[PBEsol] Li2Hg2PSb [R3m]: average DOS within approximately ±0.2 eV of the Fermi level = 0.096 states/eV per atom
[r²SCAN] O8Ru3Sr2 [C2/m], (110) facet, top layer O, then O and Sr: outward relaxation of surface O atoms relative to the slab center = -0.14 Å
[optB88-vdW] MnCoNi10 [C2/m]: average DOS within approximately ±0.4 eV of the Fermi level = 1.302 states/eV per atom, spin polarization near EF = -45.14 %, largest atomic spin magnetic moment = 3.146 μB
[r2SCAN+rVV10] As3BiIn4 [P-43m]: density ρ = 6.10 g cm⁻³, E_coh per atom = 3.03 eV atom⁻¹, total density of states (TDOS) at EF = 0.00 per eV per atom
[r²SCAN] CaO4Se [I41/amd]: me* (∥ ab) = 0.59 m₀, effective mass of electrons along the crystallographic c axis = 0.51 m₀
[r²SCAN] MnPt9Sb2 [P4/mmm]: cell volume per atom = 16 Å³ per atom
[QSGW] rhombohedral Sb2Te3 [R-3m]: calculated energy band gap = 0.5 eV [observed: band gap 0.3 eV (tetradymite, 298 K)]
[r²SCAN] KYCu2O4 [P4/mmm]: K phonon band center = 145 cm-1, Y phonon band center = 173 cm-1, Cu phonon band center = 223 cm-1, O phonon band center = 381 cm-1